Calculated properties

| crystal | symmetry | theory | remark | total magnetic moment [μB/formula unit] |
|---|---|---|---|---|
| CrPd2Ag | P4/mmm | rVV10 | other calculations of this phase find no net moment | 3.51 |